Calculated properties

formula	space group	method	result
Pd4Se3S5	R3	DFT-PBE	unit cell volume (hexagonal axes) 673.8 Å³; number of formula units Z 3
YP12I3	P-1	r2SCAN+rVV10	unit cell volume 792.6 Å³; number of formula units Z 2